First-principles data

Q: What does rev-vdW-DF2 give for InC3Te (space group R-3m)?
A: The enthalpy of formation is -0.10 eV atom⁻¹.

Task: estimate the r2SCAN+U result for the (001) surface of Ca2CrNbO6 (space group P21/c) (ending in Ca2O2 over 2 O, from the bulk band edges).
Answer: valence band maximum below the vacuum level 3.70 eV